Simulation summary

Compound  Space group  Theory  Result
monoclinic Cu2In2Sn  C2/c  r2SCAN  second-order elastic constant C46 11.7 GPa
monoclinic La6PtS5  C2/m  r2SCAN+rVV10  second-order elastic constant C46 15.8 GPa
rhombohedral Ti4GeSe8  R-3m  r2SCAN  second-order elastic constant C11 111 GPa; second-order elastic constant C12 20.1 GPa; second-order elastic constant C13 19.3 GPa; second-order elastic constant C33 57.2 GPa; second-order elastic constant C44 26.7 GPa; second-order elastic constant C14 -8.0 GPa
tetragonal HfPd9Bi2  P4/mmm  r2SCAN  second-order elastic constant C11 202 GPa; second-order elastic constant C12 129 GPa; second-order elastic constant C13 128 GPa; second-order elastic constant C33 183 GPa; second-order elastic constant C44 42.7 GPa; second-order elastic constant C66 61.6 GPa